Simulation summary

compound & space group & system & functional & remark & result \\
\hline
As2Be3PRbZn & Pmm2 & - & DFT-PBEsol & - & softest optical mode frequency at q = 0 (negative if unstable) -135.7 1/cm \\
Ta-W-Mo compound Ta3W2Mo4 & P-3m1 & - & DFT-r2SCAN & metallic, and in good metals electrons carry most of the heat & Pugh ratio (K/G) 2.34; longitudinal sound velocity 5.31 km/s; shear sound velocity 2.77 km/s; average acoustic velocity 3.10 km/s; characteristic Debye temperature Θ 364 K; κ_min 0.94 W m-1 K-1 \\
Y-Sc-In-Al compound YScInAl & F-43m & - & DFT-r2SCAN & - & color coordinate L* 81; CIELAB a* (+ red, − green) 0.00; b* 2; chroma C* 2 \\
HfFe2Si2 (hafnium iron silicide) & I4/mmm & - & DFT-r2SCAN & - & real part of the dielectric constant at a wavelength of 633 nm 3.5; imaginary relative permittivity (2nk) at 633 nm 24 \\
GeLa2O8W & I-4 & - & DFT-r2SCAN & - & mean La Bader volume 17.6 Å3; mean Ge Bader volume 7.6 Å3; mean W Bader volume 10.0 Å3; mean O Bader volume 13.9 Å3 \\
Ni-Cu-Al compound Ni2Cu4Al9 & P-3m1 & at 10 GPa & MS-PBEl & - & average volume per atom 13.3 A^3/atom \\
Ba2MgReO6 & Fm-3m & (111) surface, ending in Mg over BaO3 & DFT-r2SCAN & - & work function φ 2.32 eV \\
forsterite (Mg2SiO4) & Pnma & Li on Mg's site, site 4a at 0 0 0 & DD-RSH-CAM & further charges may be stable & transition level ε(−/0) measured from the VBM 2.76 eV; transition level ε(−/0) measured down from the CBM 6.35 eV \\
LiO5PTe & P-1 & - & DFT-r2SCAN & - & O 2p electron count per atom (filled states) 5.0; centroid of the occupied O 2p PDOS (E_VBM = 0) -3.15 eV \\
NaMo3Se3 (sodium molybdenum selenide) & P6_3/m & - & DFT-r2SCAN & - & unscreened Drude plasma energy 1.80 eV; smallest eigenvalue of the unscreened plasma frequency tensor 0.05 eV; lowest bulk plasmon energy 0.78 eV; interband transition threshold 1.78 eV; energy width of the transparent range above the plasmon 0.99 eV; opaque-surface solar absorptance α_sol 62 % \\
Ti-Pt-Sn compound TiPt12Sn3 & P4/mmm & 119Sn Mössbauer spectroscopy & DFT-r2SCAN & - & average isomer shift relative to CaSnO3 or SnO2 1.40 mm/s \\
Ba-Ir-Ag compound Ba4IrAg2 & C2/m & - & DFT-r2SCAN & - & unscreened Drude plasma energy 2.30 eV; smallest eigenvalue of the unscreened plasma frequency tensor 1.81 eV; lowest bulk plasmon energy 7.84 eV; opaque-surface solar absorptance α_sol 52 %; luminous transmittance of a 10 nm thick film 37 %; width of the hyperbolic frequency range 0.00 eV \\
PbZrO3 & P21/c & - & DFT-r2SCAN & - & one-dimensional rms displacement of Pb atoms at 298 K 0.098 Å; one-dimensional rms displacement of Zr atoms at 298 K 0.074 Å; one-dimensional rms displacement of O atoms at 298 K 0.099 Å \\
TaPtAl & F-43m & - & DFT-r2SCAN & - & NN Pt–Al separation 2.61 Å; NN Ta–Pt separation 2.61 Å \\
Ag2Ti4O9 (silver titanium oxide) & C2/m & - & DFT-r2SCAN & - & average volume per atom 12.4 A^3/atom \\
Ca2GaMoO6 & P21/c & - & DFT-HSE06 & - & electronic part of the relative permittivity (εel) 4.60; refractive index 2.15; optical birefringence 0.036; reflectance in the transparent region below the gap 0.133; αe 14.8 Å³ per formula unit \\
Ba3O5Si & I4/mcm & V_Si defect, in the growth that favours it most & r2SCAN with HSE06 band edges & further charges may be stable & E_f(q = -4, EF = E_VBM) 10.12 eV \\
CaAl2Sb2O7 & R32 & - & r2SCAN's bands fitted to HSE06's (with spin-orbit coupling) & - & energy gap Eg of the band structure used, at the HSE06+SOC level 4.35 eV \\
O9P2Th2 & Cmce & La_Th defect & r2SCAN with HSE06 band edges & - & PL FWHM (300 K, electron capture, initial charge 0) 0.79 eV \\
Sr2Ir3Rh & R-3m & - & vdW-DF-cx & - & average volume per atom 18.7 A^3/atom \\
C2Ca6CoN7 & P2_12_12 & - & DFT-r2SCAN & - & one-dimensional rms displacement of Ca atoms at 0 K 0.049 Å; one-dimensional rms displacement of Co atoms at 0 K 0.043 Å; one-dimensional rms displacement of C atoms at 0 K 0.058 Å; one-dimensional rms displacement of N atoms at 0 K 0.064 Å \\
HfTaN (hafnium tantalum nitride) & P3m1 & - & DFT-PBEsol & - & θD from the mean sound velocity 409.7 K \\
9R-BaO3Ru & - & +1.6% uniaxial strain along [0001] & DFT-PBEsol & - & softest optical mode frequency at q = 0 (negative if unstable) 48.31 1/cm \\
monoclinic O7P2Si & P2_1/c & negative charge carriers (e⁻) & HSE06 with spin–orbit coupling & - & peak relaxation-time-normalized power factor at 300 K 3.0 ×10¹⁰ W/(m K² s); peak relaxation-time-normalized power factor at 600 K 8.8 ×10¹⁰ W/(m K² s); peak relaxation-time-normalized power factor at 900 K 15 ×10¹⁰ W/(m K² s) \\